When NH4InI3 (Pmm2) is calculated with r²SCAN+rVV10, the enthalpy of formation is -0.48 eV per atom.

When chromium antimony triselenide (Pnma) is calculated with r²SCAN+rVV10, the mean Cr on-site force constant is 164 N/m, the mean Sb on-site force constant is 106 N/m and the mean Se on-site force constant is 115 N/m.

When the V(Ga)-Be(Ga) associate in CuAu-type In0.5Ga0.5As (atomically ordered alloy) is calculated with r²SCAN (remark: Be_Ga–v_Ga can rearrange into a lower defect; v_Ga can rearrange into a lower defect), the Eb (energy released on pairing) for (Be(Ga)–V(Ga))^{2-} formed from Be(Ga)^{-} + V(Ga)^{-} is -0.23 eV and the Eb (energy released on pairing) for (Be(Ga)–V(Ga))^{3-} formed from Be(Ga)^{-} + V(Ga)^{2-} is -0.36 eV.

When ScAlCl6 (C2) is calculated with vdW-DF-cx, the computed direct band gap is 3.793 eV.

When BaYCuTe3 (P21/m) is calculated with r²SCAN+rVV10, the G-modulus is 21.3 GPa, the E is 54.2 GPa, the Poisson's ratio (μ) is 0.27, the density is 5.76 g/cc, the bulk modulus −V(∂P/∂V) is 38.7 GPa and the universal elastic anisotropy (AU) is 0.64.

When a neutral S vacancy in SnTaS2 (P63/mmc) (S-rich) is calculated with r²SCAN, the E_form is 3.61 eV.

We ran r²SCAN on Ti on In's site next to Zn on In's site in bixbyite In2O3 (Ia-3) (remark: the host may rearrange around Ti_In–Zn_In(+2)) and found that its (2+/+) CTL above the VBM is -0.38 eV.

When RbKCuVSe4 (P2/c) is calculated with r²SCAN+rVV10, the bulk modulus is 22 GPa.